When YScAlN3 (space group P3m1) is calculated with AM05, the cell volume V (6 atoms) is 67.80 Å³.
When Hf2N2Te (space group Immm, orthorhombic) is calculated with PBEsol, the unit cell volume (10 atoms) is 186.8 Å³.